Na3Fe2IrAs3 (space group Pmmn, #59) was studied in r2SCAN meta-GGA, where its largest atomic magnetic moment equals 2.90 μB, its volume magnetization μ0M equals 0.00 T, its magnitude of the spin polarisation of the Fermi-level density of states equals 0.00 % and its min(E_non-FM) − EFM equals -163 meV per magnetic atom.
Within HSE06 hybrid DFT, CaIn2PbI6 (space group R3, #146) is found to have a V/N of 45.7 Å3/atom.
Within r2SCAN meta-GGA, Sr3MgPtO6 (space group R-3c, #167) (T = 300 K) is found to have a κL along a in a single 100 nm grain of 3.4 W/(m·K), a lattice contribution to the thermal conductivity along b within one grain of size 100 nm of 3.4 W/(m·K) and a lattice contribution to the thermal conductivity along c within one grain of size 100 nm of 5.0 W/(m·K).
Ga4GeSb2Se (space group I-4, #82) (temperature: 600, bands: hse06, carriers: electrons, doping: 19) was studied in strained cells' stresses (r2SCAN), where its P-wave modulus M as provided to AMSET equals 102 GPa.
Within DFT-LDA, Ca2MgHgBi4 (space group I-4m2) (remark: doubtful: the k-mesh, or the interpolation on it, may be too coarse) is found to have an electronic density of states near the Fermi level (within about 0.2 eV) of 0.205 states/eV per atom.
Within HSE06 hybrid DFT, ZrGeO4 (space group I41/amd) is found to have a high-frequency dielectric constant ε∞ of 3.91, an index of refraction of 1.98, a birefringence of 0.090, a sub-bandgap reflectance of 0.108 and an electronic polarisability of 8.31 Å³ per formula unit.
CuBeGaSe3 (space group Cm, #8) was studied in r2SCAN meta-GGA, where its bulk modulus B equals 72 GPa.
Within r2SCAN meta-GGA, CrFeB (space group Pnma, #62) is found to have a magnetic moment of 0.95 μB per atom.
Cr2VSe4 (space group C2/m, #12) (T = 600 K) was studied in r2SCAN meta-GGA, where its cubic anharmonic force as a percentage of the harmonic force at classical thermal displacements equals 25, its 100 × τ_4ph⁻¹/τ_total⁻¹ for heat-carrying modes equals 10 and its coherence contribution to lattice thermal conductivity in percent equals 4.
(H3O)2KAlF6 (space group Pa-3, #205) was studied in r2SCAN meta-GGA (remark: without LO-TO splitting), where its highest phonon wavenumber at q = 0 (without LO–TO splitting) equals 2853 1/cm.
InGaSe3 (space group R3m) was studied in SevenNet-l3i5+D3(BJ) (machine-learned potential), where its Voigt–Reuss–Hill shear modulus equals 14.38 GPa, its polycrystalline Young's modulus (Hill) equals 37.84 GPa, its C11 equals 75.09 GPa, its C12 equals 30.43 GPa, its C13 equals 16.99 GPa and its C33 equals 44.38 GPa.
Cd2HgS2Te (space group I-4m2, #119) was studied in PET-OMat-S (machine-learned potential) (remark: without LO-TO splitting), where its highest phonon wavenumber at q = 0 (without LO–TO splitting) equals 245 1/cm.
CdHg4S3Te2 (space group R3m, #160) (same cell size and shape as MgHg4S3Te2) was studied in r2SCAN meta-GGA, where its lowest ω_opt(Γ) (< 0 if imaginary) equals 15.33 1/cm.
HfTiAl2 (space group P4/mmm, #123) was studied in r2SCAN meta-GGA, where its modulus of elasticity in shear equals 72.9 GPa, its elastic modulus equals 180 GPa, its Poisson's ratio equals 0.24, its density equals 6.68 g/cc, its K equals 114 GPa and its universal anisotropy equals 1.0.
Sr2AuGa4Ge3 (space group P-4m2, #115) was studied in r2SCAN meta-GGA, where its shortest Ga–Ge bond length equals 2.55 Å, its shortest Au–Ga bond length equals 2.63 Å and its shortest Sr–Au bond length equals 3.40 Å.
Within r2SCAN meta-GGA, RhPtZnGa (space group Pmmm, #47) is found to have a density of 12.95 g/cc, a mean NN distance of 2.622 Å, a lattice parameter a of 3.307 Å, a unit-cell parameter b of 4.071 Å, a c-axis length of 4.126 Å and an average distance from the Ga site to its 12 nearest neighbors of 2.721 Å.
Within r2SCAN meta-GGA, Mn2CuAl3 (space group Cmmm, #65) is found to have a magnetic moment of 0.00 μB per atom.
AuSc6Se5 (space group C2/m, #12) was studied in r2SCAN meta-GGA, where its modulus of elasticity in shear equals 48.9 GPa, its elastic modulus equals 122 GPa, its Poisson's ratio equals 0.24, its density equals 5.75 g/cc, its K equals 78.9 GPa and its universal anisotropy equals 0.66.
Y2SbSe (space group Pmmn, #59) was studied in r2SCAN+rVV10, where its mean Y Bader volume equals 16.5 Å³, its mean Sb Bader volume equals 40.1 Å³ and its mean Se Bader volume equals 33.3 Å³.
Within r2SCAN meta-GGA, Hf2Mn (space group Fd-3m, #227) is found to have a 11 component of the elastic stiffness tensor in Voigt notation of 181 GPa, a 12 component of the elastic stiffness tensor in Voigt notation of 57.3 GPa and a 44 component of the elastic stiffness tensor in Voigt notation of 61.0 GPa.
Within r2SCAN+SOC, conduction electrons in C6H6CaCl2N2O (space group Pc, #7) is found to have a Seebeck coefficient at 600 K and a carrier concentration of 1e+18 cm⁻³ of -691 μV K⁻¹, a Seebeck coefficient at 600 K and a carrier concentration of 1e+19 cm⁻³ of -492 μV K⁻¹, a Seebeck coefficient at 600 K and a carrier concentration of 1e+20 cm⁻³ of -295 μV K⁻¹ and a Seebeck coefficient at 600 K and a carrier concentration of 1e+21 cm⁻³ of -105 μV K⁻¹.
La2Br5 (space group P2_1/m, #11) was studied in HSE06 hybrid DFT, where its computed smallest direct band-gap energy Eg,dir equals 1.17 eV.
A neutral Pt vacancy (site 1 of 3) in La2Pt4AuSn3 (space group P-4m2) (30-atom cell) was studied in HISS, where its electronic density of states near the Fermi level (within about 0.4 eV) equals 0.436 states/eV per atom.
Within r2SCAN meta-GGA, V2MnRh3 (space group Cmmm) is found to have a V/N of 13.6 Å3/atom.